We ran r²SCAN on chalcopyrite CuInS2 (space group I-42d) and found that its orientation-averaged linear thermal expansion coefficient α_L(300 K) is 8.254 ppm/K, its mode-averaged Grüneisen parameter at T = 300 K is 1.007, its constant-pressure heat capacity at 300 K is 92.28 J/(mol K) and its S at 298.15 K is 133.32 J/(mol K).
When NbTaBa2O6 (space group Fm-3m) is calculated with r²SCAN, the orientation-averaged linear thermal expansion coefficient α_L(300 K) is 6.649 ppm/K, the mode-averaged Grüneisen parameter at T = 300 K is 1.521, the constant-pressure heat capacity at 300 K is 206.9 J/(mol K) and the S at 298.15 K is 223.8 J/(mol K).
We ran r²SCAN on Pt3NiSi8 (space group Pm-3m) and found that its orientation-averaged linear thermal expansion coefficient α_L(300 K) is 9.360 ppm/K, its mode-averaged Grüneisen parameter at T = 300 K is 1.858, its constant-pressure heat capacity at 300 K is 270.4 J/(mol K) and its S at 298.15 K is 310.9 J/(mol K).
When Nb3Pd (space group Pm-3n) is calculated with r²SCAN, the orientation-averaged linear thermal expansion coefficient α_L(300 K) is 6.646 ppm/K, the mode-averaged Grüneisen parameter at T = 300 K is 1.664, the constant-pressure heat capacity at 300 K is 99.32 J/(mol K) and the S at 298.15 K is 143.36 J/(mol K).
We ran LDA on rock-salt TiN (space group Fm-3m) and found that its orientation-averaged linear thermal expansion coefficient α_L(300 K) is 6.182 ppm/K, its mode-averaged Grüneisen parameter at T = 300 K is 1.795, its constant-pressure heat capacity at 300 K is 36.70 J/(mol K) and its S at 298.15 K is 28.74 J/(mol K). Experiment gives it a linear thermal expansion coefficient of 9.35 10⁻⁶/K (δ, 293 to 1273 K), a heat capacity of 37.1 J/(mol K) (B1, 298.15 K) and a standard entropy of 7.24 cal/(mol K) (NaCl type, 298 K).
We ran PBEsol on B2 RuTi (space group Pm-3m) and found that its orientation-averaged linear thermal expansion coefficient α_L(300 K) is 6.432 ppm/K, its mode-averaged Grüneisen parameter at T = 300 K is 1.681, its constant-pressure heat capacity at 300 K is 46.18 J/(mol K) and its S at 298.15 K is 52.24 J/(mol K).
When AlTi2Ru3 (space group P-3m1) is calculated with PET-OMAD-S (machine-learned potential), the orientation-averaged linear thermal expansion coefficient α_L(300 K) is 7.801 ppm/K, the mode-averaged Grüneisen parameter at T = 300 K is 1.767, the constant-pressure heat capacity at 300 K is 136.80 J/(mol K) and the S at 298.15 K is 154.32 J/(mol K).
When MgSiAsP (space group I212121) is calculated with PBEsol, the orientation-averaged linear thermal expansion coefficient α_L(300 K) is 2.236 ppm/K, the mode-averaged Grüneisen parameter at T = 300 K is 0.277, the constant-pressure heat capacity at 300 K is 86.36 J/(mol K) and the S at 298.15 K is 105.44 J/(mol K).